DFT results

1T-ZrTe<sub>2</sub>, v<sub>Zr</sub><sup>×</sup>, at the Zr-rich extreme / r2SCAN+rVV10 / unrelaxed formation energy: 5.35 eV / change of net moment: 0.0 μB
FeCo (110)/KLaTe<sub>2</sub> (11-20) Schottky contact / r2SCAN+rVV10 with HSE06 band edges (remark: this method failed a lab check: a barrier's change between two metals on one substrate) / electron barrier: 0.451 eV / hole barrier: 1.51 eV
MgFe2SnO6 (space group R3) / r2SCAN / Curie temperature: 575 K / mean field temperature: 789 K / Curie Weiss temperature: -758 K / magnon bandwidth: 90 meV
Pb4Zr3TiO12 (space group P1), holes / r2SCAN + spin-orbit coupling / highest power factor over relaxation time (300 K): 13 ×10¹⁰ W/(m K² s) / highest power factor over relaxation time (600 K): 26 ×10¹⁰ W/(m K² s) / highest power factor over relaxation time (900 K): 30 ×10¹⁰ W/(m K² s)
Bi2O2Se (space group I4/mmm), +1% biaxial strain in the (100) plane / PBEsol / theoretical smallest direct gap: 1.317 eV
HgZn<sub>5</sub>S<sub>5</sub>Se (space group P3m1) / PBEsol / bulk modulus: 72 GPa
Y3RhPd2In2Sn (space group Amm2) / r2SCAN / interband ε2 (0.5 eV): 33 / interband ε2 (0.75 eV): 30 / interband ε2 (1 eV): 28 / interband ε2 (1.25 eV): 19 / interband ε2 (1.5 eV): 17 / interband ε2 (2 eV): 17
rocksalt ZrN / vdW-DF-cx / formation energy: -1.98 eV per atom [expt.: formation enthalpy = -368.4 kJ/mol (B1)]
Mg<sub>14</sub>Rh<sub>6</sub>IrCu<sub>21</sub> (space group P1) / r2SCAN / net magnetic moment: 0.00 μB per atom
Ge replacing Si at the interface between Si(001) and SiO<sub>2</sub>, abrupt interface structure, 2D concentration of 1.69×10¹⁴ atoms per cm² / HSE06 (remark: energies inside the oxide are probably several eV too high; an idealized interface; this method failed its lab check) / energy relative to the main interface site (in place of Si, in the interior of Si): 0.05 eV / energy relative to the main interface site (in place of Si, in the second atomic layer of Si): 0.00 eV / energy relative to the main interface site (in place of Si, in the interior of SiO2): 3.75 eV
rutile GeO<sub>2</sub> (space group P4<sub>2</sub>/mnm), S<sub>O</sub> / DD-RSH-CAM / transition level above valence band (+2/+1): 2.01 eV / transition level below conduction band (+2/+1): 3.19 eV / transition level above valence band (+1/0): 2.27 eV / transition level below conduction band (+1/0): 2.93 eV
Al<sub>2</sub>CO (space group I-42d) / r2SCAN / bulk modulus: 167 GPa